Calculated properties

[r2SCANh] NbLi2KO4 (I-42m): cell volume V = 211.0 Å³, number of atoms in the cell = 16
[DFT (PBEsol)] PdBaSi (P213): cell volume V (12 atoms) = 291.2 Å³
[DFT (LDA)] W2CuCdO8 (P2): cell volume V (Z = 1) = 135.8 Å³
[DFT (r2SCAN)] KSb (P21/c): cell volume V (Z = 8) = 617.3 Å³, volume per atom = 38.58 Å³
[r2SCAN+rVV10] Ti3Na5O8 (R-3m): cell volume V (hexagonal axes) = 510.7 Å³, number of formula units Z = 3
[MACE-MPA-0+D3(BJ) (machine-learned potential)] In2SSe2 (P3m1): cell volume V (Z = 1) = 124.4 Å³
[r2SCAN+U] NiAgRb2F5 (P4/mmm): cell volume V = 147.7 Å³, number of formula units Z = 1
[DFT (r2SCAN)] Ni4Li5N4 (P-6m2): cell volume V = 163.3 Å³, number of atoms in the cell = 13, volume per atom = 12.56 Å³
[r2SCAN+rVV10+SOC] ZrTeBrI (R3m): cell volume V (hexagonal axes, Z = 3) = 394.8 Å³
[optB86b-vdW] WTiC (I41md): cell volume V = 299.4 Å³, number of formula units Z = 8
[DFT (r2SCAN)] Be2Ba3O5 (P21/c): cell volume V = 331.4 Å³, number of formula units Z = 2
[DFT (r2SCAN)] C14 Cr2Ti (P63/mmc): cell volume V (12 atoms) = 159.0 Å³, volume per atom = 13.25 Å³
[DFT (r2SCAN)] ZnAg2Br2Cl2 (F-43m): cell volume V (56 atoms) = 1385 Å³
[EAM (force field)] Al8CuAgW2 (P312) (remark: doubtful: it relaxed to a cell whose proportions differ from the given one's by over 8%): cell volume V (Z = 1) = 198.0 Å³
[PET-OMAD-S (machine-learned potential)] nickeline (NiAs): cell volume V (4 atoms) = 55.89 Å³, volume per atom = 13.97 Å³
[DFT (r2SCAN)] In3AgSr2 (Cm): cell volume V (12 atoms) = 344.2 Å³
[DFT (r2SCAN)] Sc2C (P-3m1): cell volume V = 54.18 Å³, number of formula units Z = 1, volume per atom = 18.06 Å³
[rVV10] MgCaPCl (R-3m): cell volume V (hexagonal axes) = 569.2 Å³, number of atoms in the cell = 24
[DFT (r2SCAN)] Sc6Mg5Zn (Cmmm): cell volume V (24 atoms) = 537.8 Å³
[r2SCAN+U] In2ScCu3O6 (P63/mcm): cell volume V (Z = 2) = 322.1 Å³
[r2SCAN+rVV10] Eu (Cmme): cell volume V = 166.8 Å³, number of atoms in the cell = 4, volume per atom = 41.71 Å³
[DFT (r2SCAN)] Na3HF2 (P-3m1): cell volume V (6 atoms) = 75.37 Å³, volume per atom = 12.56 Å³
[vdW-DF-C09] LiMg2Ag (Fm-3m): cell volume V = 289.2 Å³, number of formula units Z = 4
[MACE-MPA-0 (machine-learned potential)] Ga2NAs (P3m1): cell volume V (8 atoms) = 138.5 Å³